Computed values

ordered ZnSe₀.₅S₀.₅ (#156), substitutional lithium on the zinc site (Li(Zn)), Wyckoff 1a (0, 0, 0), at the chemical potential limit that most favors the defect by r²SCAN with HSE06 band edges → midgap formation energy -0.30 eV
YBiSe3 (P21/m), Bi on Y's site, in the growth that favours it most by r²SCAN+rVV10 with HSE06 band edges (remark: further charges may be stable) → midgap formation energy 0.05 eV
Nd(IO₃)₃ (#14), substitutional hafnium on the neodymium site (Hf(Nd)), chemical potentials set by the host's decomposition products by r²SCAN with HSE06 band edges → midgap formation energy 2.05 eV
SrZn₂As₂ (#164), substitutional lanthanum on the strontium site (La(Sr)), at the allowed chemical potentials that minimize its formation energy by r²SCAN with HSE06 band edges → midgap formation energy 0.15 eV
SrTiO3 (R-3c), Ti vacancy, in the growth that favours it most by r²SCAN with HSE06 band edges (remark: further charges may be stable; By its imaginary polar vibration the perfect crystal would distort at 0 K, and these numbers are for the undistorted form) → midgap formation energy 2.93 eV
Ag₂ZnSiS₄ (#31), substitutional aluminum on the zinc site (Al(Zn)), at the allowed chemical potentials that minimize its formation energy by r²SCAN with HSE06 band edges (remark: further charges may be stable) → midgap formation energy 0.84 eV
Zn₄O(AsO₄)₂ (#14), substitutional lithium on the zinc site (Li(Zn)), 4e site, x = 0.02, y = 0.19, z = 0.01, in the growth limit that most favours the defect by r²SCAN with HSE06 band edges (remark: further charges may be stable) → midgap formation energy 1.16 eV
Na₂AuSb (#63), hydrogen interstitial (Hᵢ), at the allowed chemical potentials that minimize its formation energy by r²SCAN+rVV10 with HSE06 band edges (remark: further charges may be stable) → midgap formation energy 1.51 eV
Sr₂Si₂Se₅ (#14), substitutional phosphorus on the selenium site (P(Se)), 4e site, x = 0.09, y = 0.08, z = 0.94, in the growth limit that most favours the defect by r²SCAN+rVV10 with HSE06 band edges → midgap formation energy 0.53 eV
cubic InAs (#216), molybdenum interstitial (Moᵢ), at the allowed chemical potentials that minimize its formation energy by r²SCAN+rVV10 with HSE06 band edges (remark: further charges may be stable) → midgap formation energy 3.12 eV
ErMoO₄Cl (#12), molybdenum-on-erbium antisite (Mo(Er)), at the allowed chemical potentials that minimize its formation energy by r²SCAN with HSE06 band edges → midgap formation energy 1.37 eV
monoclinic Na₃ScF₆, fluorine self-interstitial (Fᵢ), at the allowed chemical potentials that minimize its formation energy by r²SCAN with HSE06 band edges → midgap formation energy -0.54 eV
ordered AgInTe₁.₅S₀.₅ (#5), tellurium vacancy (V(Te)), Wyckoff 2a (0, 0.73, 0), at the chemical potential limit that most favors the defect by r²SCAN+rVV10 with HSE06 band edges (remark: further charges may be stable) → midgap formation energy 1.70 eV
Ag₇TaS₆ (#7), substitutional fluorine on the sulfur site (F(S)), Wyckoff 2a (0.94, 0.25, 0.36), at the chemical potential limit that most favors the defect by r²SCAN with HSE06 band edges → midgap formation energy 0.91 eV
InTe (#166), substitutional antimony on the tellurium site (Sb(Te)), at the allowed chemical potentials that minimize its formation energy by r²SCAN+rVV10 with HSE06 band edges → midgap formation energy 0.35 eV
BaYCuTe₃ (#63), substitutional zirconium on the yttrium site (Zr(Y)), at the allowed chemical potentials that minimize its formation energy by r²SCAN+rVV10 with HSE06 band edges (remark: further charges may be stable) → midgap formation energy 0.30 eV
beta-Sr₂SiO₄, oxygen self-interstitial (Oᵢ), at the allowed chemical potentials that minimize its formation energy by r²SCAN with HSE06 band edges (remark: further charges may be stable) → midgap formation energy 1.98 eV
Cu₂MgSnTe₄ (#82), substitutional lithium on the magnesium site (Li(Mg)), at the allowed chemical potentials that minimize its formation energy by r²SCAN+rVV10 with HSE06 band edges → midgap formation energy 0.12 eV
BaLa₂O₄ (#227), substitutional praseodymium on the lanthanum site (Pr(La)), at the allowed chemical potentials that minimize its formation energy by r²SCAN with HSE06 band edges → midgap formation energy 0.03 eV
BaMg(CO₃)₂ (#167), oxygen vacancy (V(O)), at the allowed chemical potentials that minimize its formation energy by r²SCAN with HSE06 band edges → midgap formation energy 2.31 eV
Na2Cu2ZrS4 (C2/m), N on S's site, site 4i at 0.49 0 0.25, in the growth that favours it most by r²SCAN with HSE06 band edges (remark: further charges may be stable) → midgap formation energy 1.95 eV
β-Y(BH₄)₃, substitutional hafnium on the yttrium site (Hf(Y)), chemical potentials set by the host's decomposition products by r²SCAN with HSE06 band edges → midgap formation energy 2.11 eV
wurtzite-stannite Cu₂CdGeSe₄, substitutional lithium on the cadmium site (Li(Cd)), at the allowed chemical potentials that minimize its formation energy by r²SCAN with HSE06 band edges → midgap formation energy 0.22 eV
CaMg(AsO₄)F (#15), arsenic vacancy (V(As)), at the allowed chemical potentials that minimize its formation energy by r²SCAN with HSE06 band edges → midgap formation energy 6.22 eV
antiperovskite Na₃OCl, chlorine self-interstitial (Clᵢ), at the allowed chemical potentials that minimize its formation energy by r²SCAN with HSE06 band edges → midgap formation energy 2.22 eV
BiCu3S3 (P212121), interstitial Cu, in the growth that favours it most by r²SCAN with HSE06 band edges → midgap formation energy 0.77 eV
3R-WS2 (R3m), Mo on W's site, in the growth that favours it most by r²SCAN+rVV10 with HSE06 band edges (remark: further charges may be stable) → midgap formation energy -0.04 eV
BaSi4O9 (P321), interstitial O, in the growth that favours it most by r²SCAN with HSE06 band edges → midgap formation energy 3.18 eV
Ti₂Ru₃As₂ (#160), substitutional sulfur on the arsenic site (S(As)), Wyckoff 3a (0, 0, 0.74), at the chemical potential limit that most favors the defect by r²SCAN with HSE06 band edges → midgap formation energy 2.12 eV
ordered MgGe₀.₅Si₀.₅N₂ (#31), silicon-on-germanium antisite (Si(Ge)), at the allowed chemical potentials that minimize its formation energy by r²SCAN with HSE06 band edges → midgap formation energy 0.15 eV
RbCu₂VS₄ (#40), substitutional fluorine on the sulfur site (F(S)), 4b position, fractional coordinates 0.25, 0.3, 0.51, optimal growth conditions for forming the defect by r²SCAN with HSE06 band edges (remark: further charges may be stable) → midgap formation energy 1.05 eV
Ba₂SrSeO₆ (#225), oxygen self-interstitial (Oᵢ), at the allowed chemical potentials that minimize its formation energy by r²SCAN with HSE06 band edges (remark: further charges may be stable) → midgap formation energy 2.70 eV